Calculated properties

Calculations on wurtzite ZnS (P63mc) with PBE+D3(BJ) yield a volume of the unit cell (Z = 2) of 79.40 Å³.
With r²SCAN, we obtain for Rb2Ga4O7 (P-31m) a volume of the unit cell of 160.2 Å³, a number of formula units Z of 1 and a volume per atom of 12.32 Å³.
Calculations on rhombohedral Ba2SrSnN (R-3m) with LDA yield a volume of the unit cell (hexagonal axes) of 1328 Å³ and a number of formula units Z of 9.
With PET-OMat-S+D3(BJ) (machine-learned potential), we obtain for trigonal MgCdZn2Te4 (P3m1) a volume of the unit cell of 248.0 Å³ and a number of formula units Z of 1.
Calculations on cubic K2NaUCl6 (Fm-3m) with OFR2 yield a volume of the unit cell of 1209 Å³ and a number of formula units Z of 4.
With PET-MAD-S 1.6 (machine-learned potential), we obtain for monoclinic Nb4Pt2In5 (P2/m) a volume of the unit cell (11 atoms) of 209.4 Å³.
With PBEsol, we obtain for rhombohedral SrPdBr6 (R-3m) a volume of the unit cell (hexagonal axes, Z = 3) of 768.2 Å³.
With PBEsol, we obtain for CoNi5Al9 (R3) a volume of the unit cell (hexagonal axes) of 605.8 Å³ and a number of formula units Z of 3.
Calculations on monoclinic IrNiCu2Ag3 (Cm) with PBEsol yield a volume of the unit cell (Z = 2) of 194.2 Å³.
With r²SCAN, we obtain for rhombohedral Nb2Ni3Si (R-3m) a volume of the unit cell (hexagonal axes) of 232.4 Å³ and a number of formula units Z of 3.
Calculations on NbAl6 (C2/m) with PBEsol yield a volume of the unit cell (Z = 2) of 229.2 Å³.
With PBE, we obtain for cubic MgAu2In (Fm-3m) a volume of the unit cell (Z = 4) of 308.8 Å³.
Calculations on cubic CaTiF6 (Fm-3m) with PBEsol yield a volume of the unit cell (Z = 4) of 558.0 Å³.
Calculations on rhombohedral CsCuCl3 (R-3) with r2SCAN+rVV10 yield a volume of the unit cell (hexagonal axes, 90 atoms) of 4108 Å³.
With LDA, we obtain for Li2NaBi (Fm-3m) a volume of the unit cell of 314.4 Å³, a number of formula units Z of 4 and a volume per atom of 19.65 Å³.
Calculations on AgAuF6 (I41/acd) with r2SCAN+rVV10 yield a volume of the unit cell of 1687 Å³ and a number of atoms in the cell of 128.
With r²SCAN, we obtain for triclinic Cu4Ge2Te5Se (P1) a volume of the unit cell of 310.5 Å³ and a number of formula units Z of 1.
Calculations on cubic Au2Se (Pn-3m) with AM05 yield a volume of the unit cell (6 atoms) of 175.9 Å³.
Calculations on cubic Sr2ZrFeO6 (Fm-3m) with PBE yield a volume of the unit cell (Z = 4) of 499.2 Å³ and a volume per atom of 12.48 Å³.
Calculations on hexagonal TbPdIn (P-62m) with PBEsol yield a volume of the unit cell (Z = 3) of 191.1 Å³.
With PBEsol, we obtain for orthorhombic FeCoSe3 (Cmc2_1) a volume of the unit cell of 307.1 Å³ and a number of formula units Z of 4.
Calculations on rhombohedral CsScS2 (R-3m) with r2SCAN+rVV10 yield a volume of the unit cell (hexagonal axes, 12 atoms) of 306.0 Å³ and a volume per atom of 25.50 Å³.
Calculations on trigonal Fe2Si3 (P-3m1) with r²SCAN yield a volume of the unit cell of 58.15 Å³, a number of formula units Z of 1 and a volume per atom of 11.63 Å³.
With PBEsol, we obtain for orthorhombic CsRbPdH4 (Pmmm) a volume of the unit cell of 152.3 Å³ and a number of formula units Z of 1.
Calculations on monoclinic C8H16N2O6 (P2_1/c) with r2SCAN+rVV10 yield a volume of the unit cell of 497.9 Å³, a number of atoms in the cell of 64 and a volume per atom of 7.780 Å³.
Calculations on tetragonal ordered Cd0.25Mg0.75S (I-42m) with HSE06 yield a volume of the unit cell (16 atoms) of 372.9 Å³ and a volume per atom of 23.31 Å³.
With r²SCAN, we obtain for tetragonal MoPd2Zn (I4/mmm) a volume of the unit cell of 116.5 Å³, a number of atoms in the cell of 8 and a volume per atom of 14.57 Å³.
With PET-MAD-S 1.6 (machine-learned potential), we obtain for NbTaGa6 (C2/m) a volume of the unit cell of 249.1 Å³ and a number of formula units Z of 2.
With PET-MAD-S 1.6 (machine-learned potential), we obtain for monoclinic Y4AsSb2Se (P2/m) a volume of the unit cell of 216.4 Å³ and a number of formula units Z of 1.
With PBEsol, we obtain for hexagonal CdSe a volume of the unit cell of 113.0 Å³ and a number of formula units Z of 2.
Calculations on rhombohedral Nb2Os3Sn2 (R3m) with PET-OMat-S (machine-learned potential) yield a volume of the unit cell (hexagonal axes) of 382.4 Å³ and a number of atoms in the cell of 21.
With PBE+D3(BJ), we obtain for NbW3S7Se (Pm) a volume of the unit cell of 214.9 Å³, a number of atoms in the cell of 12 and a volume per atom of 17.91 Å³.